First-principles data

1. Sc4Ni3Ir [#47]: r2SCAN G-modulus 55.0 GPa, elastic modulus 145 GPa, Poisson ratio (ν) 0.31, ρ 7.16 g/cm³, modulus of hydrostatic compression 130 GPa, universal anisotropy index (5G_V/GR + KV/KR − 6) 0.10
2. Ag2HgGeTe3Se [#8]: r2SCAN+rVV10 G-modulus 11.9 GPa, elastic modulus 32.3 GPa, Poisson ratio (ν) 0.36, ρ 6.60 g/cm³, modulus of hydrostatic compression 38.2 GPa, universal anisotropy index (5G_V/GR + KV/KR − 6) 1.3
3. Sc2Fe3Ir [R-3m]: r2SCAN G-modulus 79.0 GPa, elastic modulus 200 GPa, Poisson ratio (ν) 0.27, ρ 8.15 g/cm³, modulus of hydrostatic compression 144 GPa, universal anisotropy index (5G_V/GR + KV/KR − 6) 0.28
4. C12H10O2PbS2 [#14]: r2SCAN+rVV10 G-modulus 11.2 GPa, elastic modulus 29.5 GPa, Poisson ratio (ν) 0.32, ρ 2.65 g/cm³, modulus of hydrostatic compression 23.4 GPa, universal anisotropy index (5G_V/GR + KV/KR − 6) 2.6
5. Pd5AlSi [#123]: r2SCAN G-modulus 67 GPa, elastic modulus 180 GPa
6. BaMg6Hg2 [#123]: r2SCAN G-modulus 18 GPa, elastic modulus 46 GPa
7. Y3ScRu8 [#160]: r2SCAN G-modulus 29.7 GPa, elastic modulus 84.3 GPa, Poisson ratio (ν) 0.42, ρ 8.96 g/cm³, modulus of hydrostatic compression 172 GPa, universal anisotropy index (5G_V/GR + KV/KR − 6) 2.2
8. Zr3Pt2AuAl3 [P-62m]: r2SCAN G-modulus 66.4 GPa, elastic modulus 175 GPa, Poisson ratio (ν) 0.31, ρ 9.63 g/cm³, modulus of hydrostatic compression 157 GPa, universal anisotropy index (5G_V/GR + KV/KR − 6) 0.52